DFT results

Formula & Symmetry & Theory & Result \\
\hline
TiBi3O7 & C222_1, orthorhombic & r²SCAN & magnetization 0.028 T; DOS spin polarization at EF 0.0 % \\
MnSrAsO6 & P312, trigonal & r²SCAN+U & magnetization 0.21 T; DOS spin polarization at EF 100 % \\
Fe22ScB6 & Fm-3m, cubic & r²SCAN & magnetization 2.02 T; DOS spin polarization at EF -56 % \\
Sn2AuCa8 & C2/m, monoclinic & r²SCAN & magnetization 0.033 T; DOS spin polarization at EF 45 % \\
K2Cr2TiSe6 & C2/m & r²SCAN+rVV10 & magnetization 0.26 T \\
WMnCoIr & Pmmm & r²SCAN & magnetization 0.20 T; DOS spin polarization at EF -3 % \\
CrAg2O2 & P-3m1, trigonal & r²SCAN & magnetization 0.49 T; DOS spin polarization at EF 84 % \\
PuRb2Br4 & C2/m, monoclinic & r²SCAN+rVV10 & magnetization 0.28 T; DOS spin polarization at EF 100 % \\
FrCeS2 & R-3m & r²SCAN+rVV10 & magnetization 0.090 T \\
VMgCsBr6 & C2, monoclinic & r²SCAN+U+rVV10 & magnetization 0.073 T \\
InCoSc & Cmcm, orthorhombic & r²SCAN & magnetization 0.26 T; DOS spin polarization at EF 48 % \\
UNaRb2F8 & I-4m2, tetragonal & r²SCAN+U & magnetization 0.056 T \\